ZnAl5 [Amm2]; r²SCAN; energy above the hull (EAH): 60 meV atom⁻¹; cohesive energy (E_coh): 3.18 eV/atom; density of states at the Fermi level: 0.37 per eV per atom; γ_bare: 5.28 mJ/(mol K²); theoretical density: 3.50 g cm⁻³
Nb3Mn8Ga [R3m]; r²SCAN; energy above the hull (EAH): 95 meV atom⁻¹; cohesive energy (E_coh): 4.01 eV/atom; density of states at the Fermi level: 0.72 per eV per atom; γ_bare: 20.3 mJ/(mol K²); theoretical density: 7.64 g cm⁻³
δ-Al3Ni2, shear strain of +2.25% between the [0001] and [11-20] directions; PBEsol+DMFT; coefficient of the T-linear term in the electronic heat capacity: 3.380 mJ/(mol K²)
KInS2 [R3m]; r²SCAN; S_298.15: 132.52 J/(mol K)
CuCo4 [I4/m]; PBEsol+DMFT; coefficient of the T-linear term in the electronic heat capacity: 66.85 mJ/(mol K²)
LaTi(PO4)2 [C2]; r2SCAN+U; constant-volume heat capacity (Cv, 50 K): 31 J/(mol K); constant-volume heat capacity (Cv, 100 K): 83 J/(mol K); constant-volume heat capacity (Cv, 200 K): 155 J/(mol K); constant-volume heat capacity (Cv, 298 K): 198 J/(mol K); constant-volume heat capacity (Cv, 600 K): 259 J/(mol K); constant-volume heat capacity (Cv, 1000 K): 283 J/(mol K)
Mn2PaSe6 [C2/m]; r2SCAN+rVV10; energy above the hull (EAH): 85 meV atom⁻¹; cohesive energy (E_coh): 4.29 eV/atom; density of states at the Fermi level: 0.47 per eV per atom; γ_bare: 9.90 mJ/(mol K²); theoretical density: 6.16 g cm⁻³; formation enthalpy with spin-orbit coupling: -0.963 eV/atom
Ti6RhCu [I4/mmm]; r²SCAN; energy above the hull (EAH): 47 meV atom⁻¹; cohesive energy (E_coh): 4.93 eV/atom; density of states at the Fermi level: 0.98 per eV per atom; γ_bare: 18.56 mJ/(mol K²); theoretical density: 6.00 g cm⁻³
SrCa2Mg2In2 [R-3m]; r²SCAN; energy above the hull (EAH): 30 meV atom⁻¹; cohesive energy (E_coh): 2.39 eV/atom; density of states at the Fermi level: 0.25 per eV per atom; γ_bare: 4.06 mJ/(mol K²); theoretical density: 3.38 g cm⁻³
HfCrP [Pnma], (001) face, 7.5 Å thin film; PBEsol+DMFT; coefficient of the T-linear term in the electronic heat capacity: 7.044 mJ/(mol K²)
La-Al-O-N glass (cation ratio La:Al = 56:44, N/(N+O) = 0.3); r2SCAN+rVV10 (remark: a learned potential made the glass); vibrational entropy at 300 K: 2.57 k_B per atom; ZPE: 66.7 meV atom⁻¹
Sc3AuGe3 [C2/m]; r²SCAN; energy above the hull (EAH): 51 meV atom⁻¹; cohesive energy (E_coh): 4.67 eV/atom; density of states at the Fermi level: 0.45 per eV per atom; γ_bare: 7.49 mJ/(mol K²); theoretical density: 6.90 g cm⁻³; formation enthalpy with spin-orbit coupling: -0.808 eV/atom
CrAu6Zn2 [P-1]; r²SCAN; energy above the hull (EAH): 28 meV atom⁻¹; cohesive energy (E_coh): 3.13 eV/atom; density of states at the Fermi level: 0.29 per eV per atom; γ_bare: 6.12 mJ/(mol K²); theoretical density: 15.22 g cm⁻³; formation enthalpy with spin-orbit coupling: -0.140 eV/atom
Ni5Al [Pmmn]; PBEsol+DMFT; coefficient of the T-linear term in the electronic heat capacity: 38.040 mJ/(mol K²)
Fe3CoSn4 [Im-3m]; PBEsol+DMFT (remark: not the ground state); coefficient of the T-linear term in the electronic heat capacity: 70.304 mJ/(mol K²)
TiIr [Cmmm], biaxial ε∥ = -1.5%, (001) plane; PBEsol+DMFT; coefficient of the T-linear term in the electronic heat capacity: 3.898 mJ/(mol K²)
titanium aluminide (TiAl) [Pnma]; PBEsol+DMFT; coefficient of the T-linear term in the electronic heat capacity: 3.862 mJ/(mol K²)
AuCoP [P4/nmm]; PBEsol+DMFT; coefficient of the T-linear term in the electronic heat capacity: 4.734 mJ/(mol K²)
ordered PdIn0.5Al0.5 [Fm-3m]; r2SCAN, harmonic; edge wavenumber ratio ν_high/ν_low for the first gap in the r2SCAN lattice vibration spectrum (1 in the absence of a gap): 1.14; r2SCAN-calculated energy of zero-point motion: 25.3 meV atom⁻¹; DFT (r2SCAN) vibrational entropy at T = 298 K: 79.0 J/(mol K)
Ca3Y2Si3O12 [Ia-3d]; r²SCAN; phonon contribution to the entropy (T = 50 K): 14 J/(mol K); phonon contribution to the entropy (T = 100 K): 70 J/(mol K); phonon contribution to the entropy (T = 200 K): 210 J/(mol K); phonon contribution to the entropy (T = 298 K): 336 J/(mol K); phonon contribution to the entropy (T = 600 K): 620 J/(mol K); phonon contribution to the entropy (T = 1000 K): 858 J/(mol K)
MgGa5Al [P4/mmm]; r²SCAN; energy above the hull (EAH): 100 meV atom⁻¹; cohesive energy (E_coh): 2.75 eV/atom; density of states at the Fermi level: 0.32 per eV per atom; γ_bare: 5.32 mJ/(mol K²); theoretical density: 5.17 g cm⁻³
AuSn with Ga on 4 of 10 Sn sites; r²SCAN; ΔV/V on formation from the elements: 1.80 %; formation energy: -0.1833 eV/atom; energy above competing phases: 0.0197 eV/atom
CdGaSbSe [R3m]; PET-OMAD-S (machine-learned potential); lowest zone-centre optic mode frequency (negative when imaginary): 37.34 cm-1; mean linear thermal expansivity at 300 K: 7.059 ppm/°C; CTE perpendicular to c at 300 K: 9.428 ppm/°C; αc at 300 K: 2.323 ppm/°C; Grüneisen parameter at 300 K: 0.731; constant-pressure heat capacity (Cp) at 300 K: 96.24 J/(mol K)
NiIn with 4/12 of the In sublattice occupied by Pb; r²SCAN; ΔV/V on formation from the elements: -9.04 %; formation energy: -0.1276 eV/atom; energy above competing phases: 0.0207 eV/atom